Within r2SCAN+rVV10, amorphous Zr0.65Ba0.19Ti0.16O1.81 (remark: a learned potential made the glass) is found to have a cv (harmonic, 500 K) of 0.518 J/g·K and a cv (harmonic, 600 K) of 0.534 J/g·K.
monoclinic Cu2HfTeSeS (C2/m, No. 12) was studied in DFT (r2SCAN), where its effective mass of electrons along the crystallographic b axis equals 0.39 m_0, its effective electron mass at 3° to the a* axis equals 1.4 m_0 and its effective mass mn* for electrons 3° away from the c axis equals 2.6 m_0.
hexagonal CaAu5 (P6/mmm, No. 191) was studied in DFT (PBEsol), where its enthalpy of formation equals -0.4 eV atom⁻¹.
Within hybrid DFT (HSE06), a substitutionally disordered alloy of Cu3AsS0.417Se3.583 (I-42m, No. 121) is found to have a calculated SOC-corrected band gap of 0.00 eV.
Within HSE06+D3, monoclinic C16H11BrO (P21/c, No. 14) is found to have a minimum first-shell coordination distance d_min of O of 1.213 Å and a longest O–neighbour distance in the first coordination sphere of 1.213 Å.
Within r2SCAN+rVV10, Ir2SiO7 (P1) is found to have a calculated density of 7.76 g/cm³, an energy relative to competing phases of 68 meV per atom, a cohesive energy (E_coh) of 5.44 eV atom⁻¹ and a density of states at the Fermi level of 0.32 per eV per atom.
Within DFT (r2SCAN), trigonal cadmium hexacyanoruthenate(II) (P-31m, No. 162) is found to have an electron effective mass m* of 0.85 m_0.
Within r2SCAN+rVV10, cubic CdSe(111)A on top of rhombohedral Bi2Te2S(0001) is found to have a work of separation of 0.35 J/m² and a d_min (film–substrate) of 3.22 Å.
tetragonal Ba4GeP (P4/mmm, No. 123) was studied in DFT (PBEsol), where its DOS within ~0.2 eV of EF equals 0.742 states/eV per atom, its G_VRH equals 9.92 GPa, its VRH-averaged elastic modulus E equals 26.54 GPa, its elastic stiffness coefficient c11 equals 41.07 GPa, its elastic stiffness coefficient c12 equals 26.96 GPa and its elastic stiffness coefficient c13 equals 13.50 GPa.
orthorhombic Sc2ZrCu4Ge4 (Immm, No. 71) was studied in DFT (r2SCAN), where its 3d-projected local density of states at the Fermi level per eV per scandium atom equals 0.45, its 4d-projected local density of states at the Fermi level per eV per zirconium atom equals 0.84, its 3d-projected local density of states at the Fermi level per eV per copper atom equals 0.073, its 4s-projected local density of states at the Fermi level per eV per germanium atom equals 0.013 and its 4p-projected local density of states at the Fermi level per eV per germanium atom equals 0.15.
orthorhombic ScAgGe (Pnma, No. 62) was studied in DFT (r2SCAN), where its EFG tensor eigenvalue Vzz for Ge equals 8.12 ×10²¹ V/m², its electric field gradient asymmetry η at the germanium nucleus equals 0.19, its magnitude of CQ(Ge) equals 38.5 MHz and its highest pure quadrupole resonance frequency of germanium equals 6.39 MHz.
Within r2SCAN+rVV10, C4H12F6N2Si (C2/c) is found to have a hull distance of 91 meV per atom, a cohesive energy (E_coh) of 4.30 eV atom⁻¹ and a calculated density of 1.84 g/cm³.
Ti2SiGe (Pmmm) was studied in PBEsol+DMFT, where its calculated Eg equals 0.0 eV.
Magnesium on the indium site in orthorhombic Mg2InSbN4 (Pmn21, No. 31) was studied in r2SCAN with HSE06 band edges, where its acceptor level (−1/0) above Ev equals 0.56 eV and its acceptor level (−1/0) below Ec equals 1.68 eV.
Within DFT (r2SCAN), a neutral oxygen-site vacancy in tetragonal ZnBe3O4 (I-42m, No. 121) (O-rich growth conditions) is found to have a defect formation energy without geometry optimisation of 6.95 eV and a Δμ_tot of 0.0 μ_B.
CGe12Si3 (P3m1) was studied in PET-OMAD-S (machine-learned potential), where its elastic stiffness coefficient c44 equals 38.67 GPa, its Hill-averaged Poisson ratio equals 0.257, its estimated Vickers hardness (empirical correlation) equals 6.522 GPa, its longitudinal wave speed cL in a polycrystal equals 5.224 km/s, its transverse elastic wave velocity in the polycrystal equals 2.989 km/s and its θD from elastic constants equals 359.6 K.